Calculated properties

We ran r2SCAN meta-GGA on tetragonal Cu1 Sc3 Zn2 (P4/mmm, tetragonal) and found that its nearest neighbours (Sc–Cu) is 2.82 Å and its nearest neighbours (Sc–Zn) is 2.87 Å.
We ran r2SCAN+rVV10 on monoclinic In1 S4 Zr2 (P2/m, monoclinic) and found that its nearest neighbours (Zr–S) is 2.58 Å and its nearest neighbours (In–S) is 3.07 Å.
We ran r2SCAN meta-GGA on VCo2Pt2 (Cmcm) and found that its nearest neighbours (Co–Co) is 2.55 Å, its nearest neighbours (Co–Pt) is 2.56 Å, its nearest neighbours (V–Pt) is 2.57 Å and its nearest neighbours (Pt–Pt) is 2.67 Å.
We ran r2SCAN meta-GGA on rhombohedral Au1 Ca3 Pd8 (R3m, rhombohedral) and found that its nearest neighbours (Pd–Pd) is 2.67 Å, its nearest neighbours (Ca–Pd) is 3.00 Å and its nearest neighbours (Pd–Au) is 3.01 Å.